DFT results

Calculations on HfNiB2 (Pnma) with r2SCAN yield a volume of the conventional unit cell of 162.2 Å³ and a number of atoms in the cell of 16.
Calculations on rhombohedral LaGaO₃ with r2SCAN yield a volume of the conventional unit cell (hexagonal axes) of 353.7 Å³ and a number of formula units Z of 6.
With r2SCAN+rVV10, we obtain for B1 Sc3 Se6 (P-3) a volume of the conventional unit cell of 465.2 Å³ and a number of atoms in the cell of 20.
Calculations on La1 Pd6 Sn1 (Fm-3m) with r2SCAN yield a volume of the conventional unit cell of 549.4 Å³ and a number of formula units Z of 4.